Within PBEsol, MgPd2Sn2 in No. 164 is found to have an intrinsic (phonon-limited) resistivity along the easy transport direction at 300 K of 8.08 uOhm cm, a maximum-to-minimum directional resistivity ratio of 1.73, a phonon-limited electrical resistivity at 77 K from the Ziman formula of 2.15 uOhm cm, a temperature coefficient of the phonon-limited resistivity at 300 K of 0.35 % per K, a Drude relaxation time at 300 K of 19.1 fs and a ħω_p (PBEsol) of 4.77 eV. PtTl2 in I4/mcm was studied in r2SCAN, where its intrinsic (phonon-limited) resistivity along the easy transport direction at 300 K equals 31.60 uOhm cm, its maximum-to-minimum directional resistivity ratio equals 1.63, its phonon-limited resistivity at 77 K from the Ziman formula (r2SCAN) equals 8.65 uOhm cm, its r2SCAN relative temperature coefficient of the electron-phonon resistivity, d(ln ρ)/dT, at 300 K equals 0.337 % per K, its electron transport lifetime τtr at 300 K (Drude model, r2SCAN) equals 5.4 fs and its intraband plasma energy at the r2SCAN level equals 5.00 eV.